Simulation summary

r²SCAN+rVV10 predicts that Na2Cr2TiTe6 (C2/m) has a states at the Fermi level of 0.11 per eV per atom.
r2SCAN predicts that Mn3Fe5 (Pmm2) has a states at the Fermi level of 0.84 per eV per atom.
r2SCAN predicts that Ca2Zn3Ga4Sn (P-4m2) has a states at the Fermi level of 0.19 per eV per atom.
r2SCAN gives Sr2NiAgAs4 (Amm2) a states at the Fermi level of 0.46 per eV per atom.
r2SCAN gives Zr4CoZn (P4/mcc) a states at the Fermi level of 1.31 per eV per atom.
r2SCAN predicts that CeCu2Si2 (I4/mmm) has a states at the Fermi level of 0.42 per eV per atom.
r2SCAN gives Pd8CuSb2 (Immm) a states at the Fermi level of 0.31 per eV per atom.
r2SCAN gives MgNiB4 (Pbam) a states at the Fermi level of 0.30 per eV per atom.